Computed values

orthorhombic Al₄NiMn₃ (Fmmm); r2SCAN meta-GGA; cell volume V 849.0 Å³; number of atoms in the cell 64
C5H9Cl4Hg2NO2 (P1); HSE06+D3; cell volume V (46 atoms) 636.6 Å³; volume per atom 13.84 Å³
orthorhombic platinum digermanide (PtGe₂) (Pnnm); DFT (PBE); cell volume V (Z = 2) 111.5 Å³
Sc2Pd2HgAu (Amm2); WC; cell volume V (12 atoms) 212.2 Å³
orthorhombic Al₅Cu₂Ni₂Ru (Amm2); HSE06 hybrid DFT; cell volume V 251.3 Å³; number of formula units Z 2
monoclinic TiPt (C2/m); EAM (force field); cell volume V 128.4 Å³; number of formula units Z 4; volume per atom 16.05 Å³
trigonal diniobium carbide (Nb₂C) (P3̄m1); SevenNet-0 (machine-learned potential); cell volume V 42.97 Å³; number of atoms in the cell 3; volume per atom 14.32 Å³
tetragonal AgPtTi (P4/nmm); r2SCAN meta-GGA; cell volume V 97.72 Å³; number of atoms in the cell 6
rhombohedral NiAgAsO₄ (R3̄); r2SCAN+U; cell volume V (hexagonal axes, 42 atoms) 567.8 Å³
Pb2Ge2Se3Te3 (Cm); DFT-LDA; cell volume V 525.5 Å³; number of formula units Z 2
tetragonal HgInNaSc (P4/nmm); DFT (PBE); cell volume V (Z = 2) 185.8 Å³
monoclinic Ca₂Br₃Cl (C2/m); r2SCAN+rVV10; cell volume V 742.8 Å³; number of formula units Z 4
monoclinic Zn₄SrBa₇S₁₂ (Pm); DFT (PBE); cell volume V 648.6 Å³; number of formula units Z 1
trigonal AlGe₂Te (P3̄m1); r2SCAN+rVV10; cell volume V 213.5 Å³; number of atoms in the cell 8
tetragonal In₅RuLu (P4/mmm); DFT (PBEsol); cell volume V 153.1 Å³; number of atoms in the cell 7
tetragonal tin(IV) bromide (SnBr₄) (I4/mmm); DFT-LDA; cell volume V (10 atoms) 293.9 Å³
SrMgGa (Pnma); DFT (PBEsol); cell volume V 317.9 Å³; number of atoms in the cell 12
tetragonal Sn₂In₄SeS (I4̄); PBE0-1/3; cell volume V 504.0 Å³; number of formula units Z 2
BaCa2Br6 (Pnma); r2SCAN+rVV10; cell volume V (Z = 4) 1234 Å³; volume per atom 34.29 Å³
trigonal Ge₃Sb₄ (P31c); DFT (PBEsol); cell volume V 848.2 Å³; number of atoms in the cell 28
rhombohedral Al₂CaSb₂ (R3̄m); r2SCAN+rVV10; cell volume V (hexagonal axes) 422.6 Å³; number of atoms in the cell 15
anatase titanium dioxide (I4₁/amd); HSE06 hybrid DFT; cell volume V (Z = 4) 135.6 Å³
monoclinic ordered TiGe₀.₅Si₀.₅ (P2₁/m); r2SCAN meta-GGA; cell volume V 122.7 Å³; number of atoms in the cell 8
tetragonal Ir₂MoCd (P4/mmm); PET-MAD-S 1.6 (machine-learned potential); cell volume V 62.50 Å³; number of formula units Z 1
CoFeO2 (I41/amd); r2SCAN+U; cell volume V (Z = 8) 320.6 Å³; volume per atom 10.02 Å³
triclinic Sn₃Ga₃Au₂CuZr₃ (P1̄); MS-PBEl; cell volume V (Z = 1) 223.6 Å³
tetragonal Au₂Zr₃ (I4/mmm); PET-MAD-S 1.6 (machine-learned potential); cell volume V 206.5 Å³; number of formula units Z 2
orthorhombic Sn₂HfO₆ (Pnnm); r2SCAN+rVV10; cell volume V (Z = 2) 219.2 Å³; volume per atom 12.18 Å³
cubic ordered Sn₀.₅Ge₀.₅ (F4̄3m); SCAN; cell volume V 230.4 Å³; number of atoms in the cell 8
orthorhombic ordered PbHf₀.₅Ti₀.₅O₃ (Pmm2); MACE-MPA-0+D3(BJ) (machine-learned potential); cell volume V (10 atoms) 136.3 Å³
B2 RhY (Pm3̄m); HSE06 hybrid DFT; cell volume V 39.64 Å³; number of formula units Z 1
tetragonal lithium nitridotungstate (Li₆WN₄) (P4₂/nmc); r2SCAN meta-GGA; cell volume V (22 atoms) 216.9 Å³